Computed values

When YAg2SnS4 (I-4m2) is calculated with r2SCAN, the L* value is 57, the CIELAB a* is 4, the colour coordinate b* is -8 and the C* is 9. When rhombohedral Sc4PdZnGa2 (R-3m) is calculated with r2SCAN, the L* value is 74, the CIELAB a* is 1, the colour coordinate b* is 3 and the C* is 3. When MgRu3Si2 (P4/mmm) is calculated with r2SCAN, the L* value is 67, the CIELAB a* is -2, the colour coordinate b* is -6 and the C* is 7. When tetragonal Y5PtAg4 (P4/mmm) is calculated with r2SCAN, the L* value is 70, the CIELAB a* is 5, the colour coordinate b* is 10 and the C* is 11. When Zr2AuGa3 (Fmmm) is calculated with r2SCAN, the L* value is 77, the CIELAB a* is 1, the colour coordinate b* is -1 and the C* is 1. When TiCrGe (P-62m) is calculated with r2SCAN, the L* value is 78, the CIELAB a* is 2, the colour coordinate b* is 1 and the C* is 2. We ran r2SCAN on orthorhombic ScAg2Sn (Pmmn) and found that its L* value is 79, its CIELAB a* is -1, its colour coordinate b* is 8 and its C* is 8. We ran r2SCAN on Ti3AgN (Pm-3m) and found that its L* value is 79, its CIELAB a* is -5, its colour coordinate b* is 6 and its C* is 8. When V2W3Mo2 (C2/m) is calculated with r2SCAN, the L* value is 80, the CIELAB a* is 2, the colour coordinate b* is 0.00 and the C* is 2. When tetragonal NiPt5 (P4/mmm) is calculated with r2SCAN, the L* value is 88, the CIELAB a* is 0.00, the colour coordinate b* is 4 and the C* is 4. When Sc6Si2BiSe3 (C2/m) is calculated with r2SCAN, the L* value is 69, the CIELAB a* is 3, the colour coordinate b* is 1 and the C* is 3. We ran r2SCAN on Sc6Ni2Pt (Immm) and found that its L* value is 79, its CIELAB a* is 1, its colour coordinate b* is 6 and its C* is 6. We ran r2SCAN on PdPtAgBi (F-43m) and found that its L* value is 75, its CIELAB a* is -2, its colour coordinate b* is -2 and its C* is 3. We ran r2SCAN on tetragonal Hf2TiAgN (P4/mmm) and found that its L* value is 76, its CIELAB a* is 1, its colour coordinate b* is 0.00 and its C* is 1. When tetragonal SrScB12 (P4/mmm) is calculated with r2SCAN, the L* value is 63, the CIELAB a* is -1, the colour coordinate b* is 1 and the C* is 2. When tetragonal TaVRu (I4mm) is calculated with r2SCAN, the L* value is 81, the CIELAB a* is -1, the colour coordinate b* is -1 and the C* is 2. We ran r2SCAN on La2NiAl7 (I41md) and found that its L* value is 80, its CIELAB a* is 2, its colour coordinate b* is 0.00 and its C* is 2. When hexagonal Sc3PtAl3Sn2 (P-62m) is calculated with r2SCAN, the L* value is 75, the CIELAB a* is 3, the colour coordinate b* is 3 and the C* is 5. We ran r2SCAN on tetragonal Li2Sr3 (P42/mnm) and found that its L* value is 92, its CIELAB a* is 0.00, its colour coordinate b* is 6 and its C* is 6. We ran r2SCAN on trigonal CoIrSb2 (P-3m1) and found that its L* value is 75, its CIELAB a* is 1, its colour coordinate b* is 8 and its C* is 8. When tetragonal ScW2Al4 (I4/mmm) is calculated with r2SCAN, the L* value is 75, the CIELAB a* is 5, the colour coordinate b* is 2 and the C* is 5. We ran r2SCAN on trigonal HfAl4C4 (P-3m1) and found that its L* value is 62, its CIELAB a* is 4, its colour coordinate b* is 17 and its C* is 17. When monoclinic Au2InSb (Pm) is calculated with r2SCAN, the L* value is 90, the CIELAB a* is 1, the colour coordinate b* is 0.00 and the C* is 2. When trigonal ThMgPd2Ge2 (P-3m1) is calculated with r2SCAN, the L* value is 72, the CIELAB a* is -3, the colour coordinate b* is 1 and the C* is 4.